DFT results

At the PET-OMat-S (machine-learned potential) level, alpha-ThSi2-type lanthanum disilicide shows a unit cell volume (Z = 4) of 260.5 Å³ and a volume per atom of 21.70 Å³. At the r2SCAN+rVV10 level, PdBa₂K (P3̄m1, trigonal) shows a unit cell volume (Z = 1) of 207.8 Å³ and a volume per atom of 51.95 Å³.